BiPd6Ba2Te (C2/m) was studied in r²SCAN+rVV10, where its ΔE_hull equals 138 meV atom⁻¹, its cohesion energy equals 4.22 eV per atom, its Fermi-level density of states equals 0.36 per eV per atom, its Sommerfeld parameter γ from the bare DOS at EF equals 8.6 mJ/(mol K²), its volumetric mass density equals 8.63 g cm⁻³ and its formation energy E_f calculated with spin–orbit coupling (SOC) equals -0.581 eV per atom.
Sr3Pd2P3 (Cmcm) was studied in DFT-r2SCAN, where its ΔE_hull equals 34 meV atom⁻¹, its cohesion energy equals 4.08 eV per atom, its Fermi-level density of states equals 0.31 per eV per atom, its Sommerfeld parameter γ from the bare DOS at EF equals 5.76 mJ/(mol K²) and its volumetric mass density equals 5.19 g cm⁻³.
La3CBi (Pm-3m) was studied in r²SCAN+rVV10, where its ΔE_hull equals 18 meV atom⁻¹, its cohesion energy equals 5.24 eV per atom, its Fermi-level density of states equals 0.73 per eV per atom, its Sommerfeld parameter γ from the bare DOS at EF equals 8.60 mJ/(mol K²), its volumetric mass density equals 7.53 g cm⁻³ and its formation energy E_f calculated with spin–orbit coupling (SOC) equals -0.642 eV per atom.
SnCo2Ti (P4/mmm) ((001) biaxial strain, ε∥ = +1%, ε⊥ = 0) was studied in PBEsol+DMFT, where its Sommerfeld coefficient γ equals 29.796 mJ/(mol K²).
PdPt2Co (P4/mmm) was studied in PBEsol+DMFT, where its Sommerfeld coefficient γ equals 45.48 mJ/(mol K²).
Ba2MgZnAs4 (I-4m2) was studied in r²SCAN+rVV10, where its ΔE_hull equals 63 meV atom⁻¹, its cohesion energy equals 3.46 eV per atom, its Fermi-level density of states equals 0.16 per eV per atom, its Sommerfeld parameter γ from the bare DOS at EF equals 2.96 mJ/(mol K²) and its volumetric mass density equals 5.41 g cm⁻³.
Within DFT-r2SCAN, potassium europium double molybdate (KEuMo2O8) (P-1) is found to have a vibrational entropy at 50 K of 25 J/(mol K), a vibrational entropy at 100 K of 83 J/(mol K), a vibrational entropy at 200 K of 191 J/(mol K), a vibrational entropy at 298 K of 275 J/(mol K), a vibrational entropy at 600 K of 452 J/(mol K) and a vibrational entropy at 1000 K of 596 J/(mol K).
Sn2Cu5S7 (C2) was studied in DFT-r2SCAN, where its ΔE_hull equals 2 meV atom⁻¹, its cohesion energy equals 3.77 eV per atom, its Fermi-level density of states equals 0.37 per eV per atom, its Sommerfeld parameter γ from the bare DOS at EF equals 12.2 mJ/(mol K²), its volumetric mass density equals 4.74 g cm⁻³ and its formation energy E_f calculated with spin–orbit coupling (SOC) equals -0.434 eV per atom.